Computed values

## TlNaCdO2 in C2/m, #12
r2SCAN meta-GGA results
ΔHf: -1.05 eV per atom